First-principles data

formula & symmetry & functional & volume of the unit cell [Å³] & number of atoms in the cell & volume per atom [Å³] \\
\hline
Nb$_{6}$Sn$_{5}$ & P6$_{3}$/mmc & r²SCAN & 437.6 & 22 & 19.89 \\